First-principles data

r2SCAN+rVV10 gives FrHgSbTe3 (space group P21/m) a Hg 5d orbital occupancy per atom of 10, an occupied Hg 5d band center relative to the valence band maximum of -6.68 eV, a Sb 5s orbital occupancy per atom of 1.9, an occupied Sb 5s band center relative to the valence band maximum of -8.38 eV, a Sb 5p orbital occupancy per atom of 2.7 and a Te 5s orbital occupancy per atom of 1.9. r²SCAN gives Sc2AgAu (space group Fm-3m) a Sc 3d orbital occupancy per atom of 1.9, a band center ε_3d − EF of occupied Sc states of -2.12 eV, an Ag 4d orbital occupancy per atom of 9.7, a band center ε_4d − EF of occupied Ag states of -5.43 eV, an Au 5d orbital occupancy per atom of 9.6 and a band center ε_5d − EF of occupied Au states of -5.20 eV.